Q: What does r2SCAN with HSE06 band edges give for antisite Ge on the S sublattice (Ge_{S}) in BeAg2GeS4 (space group I-4, tetragonal)?
A: The luminescence band width at 300 K for capture of a hole by the defect with charge -1 is 0.25 eV.

Q: What does r2SCAN+rVV10 with HSE06 band edges give for Zn substituting for Ga (Zn_{Ga}) in indium gallium fluoride (In2GaF5) (space group C2/c, monoclinic) (remark: further charges may be stable)?
A: The spectral width of the emission at T = 300 K (e⁻ capture, initial q = 0) is 0.61 eV.